Computed values

Crystal  Symmetry  Functional  Result
Cs2NpBr6  Fm-3m  r²SCAN+rVV10  phonon entropy S_ph(50 K) 123.3 J/(mol K); phonon entropy S_ph(100 K) 242.1 J/(mol K); phonon entropy S_ph(200 K) 385.2 J/(mol K); phonon entropy S_ph(298 K) 472.5 J/(mol K); phonon entropy S_ph(600 K) 627.3 J/(mol K); phonon entropy S_ph(1000 K) 741.6 J/(mol K)
NbCoRu2  Amm2  DFT (r2SCAN)  E_hull 112 meV per atom; atomization energy per atom 6.02 eV atom⁻¹; D(E_F) 1.12 per eV per atom; bare linear specific-heat coefficient γ_b 10.60 mJ/(mol K²); D_calc 10.56 g/cm^3
Fe(C3H6O)2(SCN)2  P-1  r²SCAN+rVV10  constant-volume heat capacity (Cv, 50 K) 84 J/(mol K); constant-volume heat capacity (Cv, 100 K) 173 J/(mol K); constant-volume heat capacity (Cv, 200 K) 259 J/(mol K); constant-volume heat capacity (Cv, 298 K) 316 J/(mol K); constant-volume heat capacity (Cv, 600 K) 440 J/(mol K); constant-volume heat capacity (Cv, 1000 K) 532 J/(mol K)
Sr2HgBi2  Cmc2_1  r²SCAN+rVV10  E_hull 11 meV per atom; atomization energy per atom 2.78 eV atom⁻¹; D(E_F) 0.004 per eV per atom; bare linear specific-heat coefficient γ_b 0.045 mJ/(mol K²); D_calc 7.63 g/cm^3; SOC-corrected formation energy -0.844 eV atom⁻¹
SrZn2As2  P-3m1  DFT-PBEsol  lowest q = 0 optical phonon frequency ν_opt (minus sign if imaginary) 57.91 cm⁻¹; coefficient of linear expansion at room temperature averaged over the three principal axes 13.99 ×10⁻⁶ K⁻¹; CTE perpendicular to c at room temperature 12.23 ×10⁻⁶ K⁻¹; c-axis coefficient of thermal expansion (CTE) at room temperature 17.52 ×10⁻⁶ K⁻¹; Grüneisen parameter at room temperature 1.410; constant-pressure heat capacity (Cp) at room temperature 121.85 J/(mol K)
MnNiRh3  Pnma  DFT (r2SCAN)  E_hull 43 meV per atom; atomization energy per atom 4.98 eV atom⁻¹; D(E_F) 1.07 per eV per atom; bare linear specific-heat coefficient γ_b 12.65 mJ/(mol K²); D_calc 10.7 g/cm^3
NiPt4Zn5  P4/mmm  DFT (r2SCAN)  E_hull 14 meV per atom; atomization energy per atom 4.02 eV atom⁻¹; D(E_F) 0.24 per eV per atom; bare linear specific-heat coefficient γ_b 5.6 mJ/(mol K²); D_calc 14.19 g/cm^3; SOC-corrected formation energy -0.521 eV atom⁻¹
Ge3Si  R3m  PET-OMAD-S (machine-learned potential)  S_298.15 116.40 J/(mol K)